DFT results

orthorhombic NiTaSi (Pnma); r2SCAN; colour parameter L* 75; CIELAB a* (+ red, − green) 1; colour coordinate b* 2; C*ab 2
tetragonal InTaHf₂ (P4/mmm); r2SCAN; colour parameter L* 73; CIELAB a* (+ red, − green) 2; colour coordinate b* -2; C*ab 3